DFT results

Within r2SCAN, Ag2YSi2 (I4/mmm) is found to have a volume of the conventional unit cell of 183.7 Å³, a number of formula units Z of 2 and a volume per atom of 18.37 Å³.